Calculations on the Ti-Mn-Ga-Al compound Ti₄MnGaAl₂ (No. 123) with r²SCAN yield a total magnetic moment per formula unit of 0.2 μ_B.

Calculations on the Hf-Zr-Mn compound Hf₄ZrMn₅ (No. 123) with GGA-PBEsol (remark: doubtful: the cell isn't fully relaxed; another spin order may be lower) yield a total magnetic moment per formula unit of 0.68 μ_B.

With r2SCAN+rVV10, we obtain for bismuth palladium zirconium sulfide (BiPd₂ZrS₆) (No. 2) a total magnetic moment per formula unit of 0.00 μ_B.

Calculations on NbVRh₂Pt₂Zn₂ (No. 21) with OFR2 (remark: another spin order may be lower) yield a total magnetic moment per formula unit of 0.68 μ_B.

With r²SCAN, we obtain for FeB-type YNi (No. 62) a total magnetic moment per formula unit of 0.00 μ_B.

With r²SCAN, we obtain for the Ni-Ir compound Ni₇Ir₃ (No. 12) a total magnetic moment per formula unit of 8.06 μ_B.

With r2SCAN+rVV10, we obtain for CsTlF3 (C2/m) a total magnetic moment per formula unit of 0.00 μ_B.

Calculations on rhombohedral lanthanum orthoferrite with PBE+U yield a total magnetic moment per formula unit of 0.00 μ_B.

With r²SCAN, we obtain for NdCdAsO (No. 166) (remark: 4f moments left out) a total magnetic moment per formula unit of 0.00 μ_B.

Calculations on the Cs-Sc-Ru-Sn compound CsSc₃Ru₂Sn (No. 139) with r²SCAN yield a total magnetic moment per formula unit of 0.00 μ_B.

With r2SCAN+rVV10, we obtain for barium copper thorium selenide (Ba₂Cu₂ThSe₅) (No. 12) a total magnetic moment per formula unit of 0.00 μ_B.

Calculations on C15 EuIr₂ with mBEEF yield a total magnetic moment per formula unit of 6.25 μ_B.

With PW91, we obtain for manganese ruthenium oxide (MnRuO₃) (No. 161) (remark: another spin order may be lower) a total magnetic moment per formula unit of 2.98 μ_B.

Calculations on CoF₃ (cobalt(III) fluoride) (No. 167) with r²SCAN yield a total magnetic moment per formula unit of 0.00 μ_B.

With r2SCAN+rVV10, we obtain for KAuTe (P63/mmc) a total magnetic moment per formula unit of 0.00 μ_B.

With r2SCAN+rVV10, we obtain for Ac₃SbSe₃ (No. 161) a total magnetic moment per formula unit of 0.00 μ_B.

Calculations on Gd₃Ga₅O₁₂ garnet with PBEsol+U (remark: other calculations of this phase find no net moment) yield a total magnetic moment per formula unit of 21.0 μ_B.

Calculations on the Mo-Ir-Co compound MoIr₂Co (No. 139) with r²SCAN (remark: another spin order may be lower) yield a total magnetic moment per formula unit of 1.86 μ_B.

With LAK, we obtain for manganese platinum oxide (MnPtO₄) (No. 12) (remark: another spin order may be lower) a total magnetic moment per formula unit of 3.0 μ_B.

Calculations on SnCl₄ (stannic chloride) (No. 14) with r2SCAN+rVV10 yield a total magnetic moment per formula unit of 0.00 μ_B.

Calculations on Li₂BaMg₂SiTe₂ (No. 166) with r²SCAN yield a total magnetic moment per formula unit of 0.00 μ_B.

With r²SCAN, we obtain for potassium thorium fluoride (K₇Th₆F₃₁) (No. 146) a total magnetic moment per formula unit of 0.00 μ_B.

With r2SCAN+rVV10, we obtain for Tl₂SeO₃ (thallium(I) selenite) (No. 147) a total magnetic moment per formula unit of 0.00 μ_B.

Calculations on the Th-Pd compound ThPd₃ (No. 166) with r²SCAN yield a total magnetic moment per formula unit of 0.00 μ_B.

With r2SCAN+rVV10, we obtain for Cu₂Cd₃Zn₄GeS₁₀ (No. 25) a total magnetic moment per formula unit of 0.00 μ_B.

Calculations on HoH₂O₂Cl (No. 11) with GGA-PBEsol (remark: other calculations of this phase find no net moment) yield a total magnetic moment per formula unit of 4.00 μ_B.

Calculations on the Nb-Mn-Al compound Nb₃Mn₅Al₂ (No. 87) with r²SCAN yield a total magnetic moment per formula unit of 11.14 μ_B.

With r2SCAN0, we obtain for Cs₇Rb(PF₆)₈ (No. 148) a total magnetic moment per formula unit of 0.00 μ_B.

With GGA-PBEsol, we obtain for rubidium titanium chloride (Rb₂TiCl₅) (No. 123) (remark: another spin order may be lower) a total magnetic moment per formula unit of 1.00 μ_B.

With r2SCANh, we obtain for Ag15Pd2Ir15S32 (R-3m) a total magnetic moment per formula unit of 0.00 μ_B.

With r²SCAN, we obtain for CaTa2O6 (C2/c) a total magnetic moment per formula unit of 0.00 μ_B.

With r²SCAN, we obtain for RbInGeCl₆ (No. 14) a total magnetic moment per formula unit of 0.00 μ_B.